Compound & Symmetry & Method & Calculated least direct gap [eV] \\
\hline
rhombohedral Rb2YScS4 (rubidium yttrium scandium sulfide) & R-3m & DFT-HSE06 & 3.71 \\
monoclinic Li6Mn2O7 (lithium manganese oxide) & C2/c & r²SCAN+U & 2.22 \\
monoclinic CsCrP2O7 & P2_1/c & DFT-HSE06 & 4.92 \\
RbNaAs2O6 & C2/c & DFT-r2SCAN & 3.82 \\